| Compound | Symmetry | Functional | Remark | B/G | vl [km/s] | vt [km/s] | Average elastic wave velocity vm [km/s] | Debye temp. [K] | Amorphous limit of the lattice thermal conductivity [W/m-K] |
|---|---|---|---|---|---|---|---|---|---|
| AuRuNb | Cmcm | r2SCAN | metallic, and in good metals electrons carry most of the heat | 3.35 | 4.66 | 2.15 | 2.43 | 285 | 0.78 |
| Al3Ir2La2 | C2/m | r2SCAN | metallic, and in good metals electrons carry most of the heat | 2.47 | 4.36 | 2.24 | 2.51 | 271 | 0.65 |